First-principles data

According to PBE, ZrHf3C4 in R-3m has a volume of the unit cell (hexagonal axes, 24 atoms) of 304.1 Å³.
At the PET-MAD-S 1.6+D3(BJ) (machine-learned potential) level, 36H-SiC shows a volume of the unit cell (72 atoms) of 737.4 Å³.
According to PBEsol, Ag4Cu in Fmmm has a volume of the unit cell (20 atoms) of 312.3 Å³.
According to optB86b-vdW, AgS in No. 12 has a volume of the unit cell (Z = 8) of 332.2 Å³ and a volume per atom of 20.76 Å³.